First-principles data

Q: What does r²SCAN+rVV10 give for NbO2Cl (P21/m)?
A: The cell volume is 127.1 Å³ and the number of atoms in the cell is 8.

Task: estimate the r2SCAN meta-GGA result for C2 Ga1 Pb1 Sc4 (P$\bar{6}$m2).
Answer: conventional cell volume 143.9 Å³ and number of atoms in the cell 8